crystal; symmetry; case; theory; result
stannite SnHgCu₂Se₄; I4̄2m; applied [001]–[110] shear of +4.5%; DFT-PBEsol; lowest ω_opt(Γ) (< 0 if imaginary) 35.74 1/cm
InZnPS; R3m; -; strained cells' stresses (r2SCAN); longitudinal modulus M passed to AMSET 112 GPa
DyPtSb; F-43m; Se on Sb's site, in the growth that favours it most; r2SCAN with HSE06 band edges; ΔH_f (E_F = E_VBM + E_g/2) 1.68 eV
WSrBa₂O₆; R3̄; Sr on the Ba site (Sr_Ba), growth conditions giving the lowest defect formation energy; r2SCAN with HSE06 band edges; "formation energy at the VBM for charge state +2 -1.77 eV; formation energy at the VBM for charge state +1 -0.70 eV; formation energy at the VBM for charge state 0 0.11 eV"
Zr7Ni3; P63mc; -; DFT (r2SCAN); "CIELAB lightness L* 79; CIELAB a* 1; yellowness (b*) 2; C*_ab 3"
CuLaSi; Immm; -; DFT (r2SCAN); "Bader partial charge averaged over La sites 1.52 e; Bader partial charge averaged over Cu sites -0.60 e; Bader partial charge averaged over Si sites -0.93 e"
potassium tetrafluoroscandate; C2/m; -; DFT (r2SCAN); "energy above hull (E_hull) 11 meV atom⁻¹; crystal binding energy relative to isolated atoms 5.29 eV/atom; ρ 2.65 g/cm3"
diamond cubic silicon; Fd3̄m; Au at a substitutional site (Au_Si); r2SCAN with HSE06 band edges; "number of unpaired spins in charge state +1 0.00; number of unpaired spins in charge state 0 1; number of unpaired spins in charge state -1 0.00"
Bi(TeO3)F; Pca21; -; r2SCAN shifted to the HSE06 gap + spin-orbit coupling; "a-axis refractive index at 589 nm 2.28; index of refraction along b at a wavelength of 589 nm 2.28; n (E ∥ c, λ = 589 nm) 2.18"
strontium selenite; P2₁/m; -; DFT (r2SCAN); "ρ 4.65 g/cm3; formation energy ΔE_cp relative to the most competing phases -129 meV atom⁻¹; crystal binding energy relative to isolated atoms 4.62 eV/atom"
CuErS₂; Pnma; F on the S site (F_S), 4c position, (x, y, z) = (0.3, 0.25, 0.26), growth chemical potentials minimizing the defect's E_form; r2SCAN with HSE06 band edges; "formation energy at the VBM for charge state +1 0.24 eV; formation energy at the VBM for charge state 0 2.76 eV; formation energy at the VBM for charge state -1 4.89 eV"
B11 TiAu; P4/nmm; at 600 K; DFT (r2SCAN); "third- to second-order force ratio F_3/F_2 in percent at classical thermal displacements 21; percentage of the inverse lifetime of heat-carrying phonons due to four-phonon collisions 22; Wigner coherence term as a percentage of total κ_L 1"
pyrite-type GeN2; Pa-3; -; mBJ; "photon energy at which the absorption coefficient reaches 10 μm⁻¹ 4.707 eV; reflectivity at 589 nm 17.14 %; index of refraction at 589 nm 2.413; 589 nm extinction coefficient 0.000; index of refraction at 193 nm 3.318; 193 nm extinction coefficient 0.605"
RbFrAt₂O₆; Pm; -; DFT (r2SCAN); "mean Bader basin volume V_Bader of Fr 33.8 Å³; mean Bader basin volume V_Bader of Rb 25.5 Å³; mean Bader basin volume V_Bader of At 16.8 Å³; mean Bader basin volume V_Bader of O 16.4 Å³"
Zn₂SiS₂; Imm2; -; hybrid DFT (HSE06); atomic volume 20.1 Å³ per atom
CrInLa₃S₇; P1; -; DFT (r2SCAN); "hole eff. mass (23° from [11̄1̄]) 4.8 m0; hole eff. mass (14° from [011̄]) 10 m0; hole eff. mass (14° from [111]) 15 m0"